1. Rb2YScS4 (P-3m1): PET-OMat-S (machine-learned potential) unit cell volume 209.2 Å³, number of formula units Z 1
2. Hf3Si (Pm-3m, no. 221): DFT-r2SCAN unit cell volume 76.90 Å³, number of atoms in the cell 4
3. C7H7NO2Se4 (P2_1/c, no. 14): r²SCAN+D3(BJ) unit cell volume (84 atoms) 1068 Å³
4. CoPdAu6 (Fm-3m, no. 225): DFT-PBEsol unit cell volume (Z = 4) 512.0 Å³
5. Na6MnF8 (Fm-3m): r²SCAN+U unit cell volume 787.2 Å³, number of atoms in the cell 60, volume per atom 13.12 Å³
6. Pb2TiSe2S2 (Fmm2): HISS unit cell volume 850.7 Å³, number of atoms in the cell 28
7. Ga5PAs4 (Imm2): MACE-MPA-0 (machine-learned potential) unit cell volume 460.8 Å³, number of formula units Z 2, volume per atom 23.04 Å³
8. 3R beta-CuCNS: AM05 unit cell volume (hexagonal axes) 201.2 Å³, number of atoms in the cell 12
9. HfZr3Re8 (P3m1, no. 156): DFT-PBEsol unit cell volume 204.0 Å³, number of formula units Z 1, volume per atom 17.00 Å³
10. LaBi2O4I (P4/mmm, no. 123): r²SCAN-L unit cell volume 157.4 Å³, number of formula units Z 1
11. AlIn2GaS2Se4 (P1, no. 1): PET-OMat-S (machine-learned potential) unit cell volume (10 atoms) 275.9 Å³
12. Ta2Al (P63/mmc): SCAN+rVV10 unit cell volume 99.70 Å³, number of atoms in the cell 6, volume per atom 16.62 Å³
13. rock-salt NbC (Fm-3m): MS-B86bl unit cell volume (8 atoms) 89.51 Å³
14. GeCSi6O16 (P-4): DFT-PBEsol unit cell volume (Z = 1) 322.3 Å³
15. Li5Pd (P63/mmc): DFT-PBE unit cell volume 205.8 Å³, number of formula units Z 2
16. Mg2PtZn (Fm-3m, no. 225): DFT-r2SCAN unit cell volume 257.3 Å³, number of formula units Z 4
17. AuCd2AlTe4 (I-42m, no. 121): PBE0 unit cell volume 520.1 Å³, number of formula units Z 2
18. MgZr4N5 (Immm, no. 71): DFT-PBEsol unit cell volume (Z = 2) 231.1 Å³, volume per atom 11.56 Å³
19. NaH (Fm-3m): PBE0 unit cell volume (8 atoms) 111.0 Å³, volume per atom 13.87 Å³
20. Au3GaBi2 (I4/mmm, no. 139): optB88-vdW unit cell volume 301.9 Å³, number of formula units Z 2, volume per atom 25.16 Å³
21. LaSeCl (Pmmn, no. 59): HSE06+D3(BJ) unit cell volume (Z = 2) 169.6 Å³, volume per atom 28.26 Å³
22. rock-salt lanthanum monosulphide (Fm-3m, no. 225): DFT-PBE unit cell volume (8 atoms) 203.0 Å³, volume per atom 25.38 Å³
23. V4Au2C3 (C2/m, no. 12): DFT-r2SCAN unit cell volume (Z = 12) 1251 Å³
24. CrOBr2 (C2/m, no. 12): r²SCAN+rVV10 unit cell volume (Z = 4) 322.4 Å³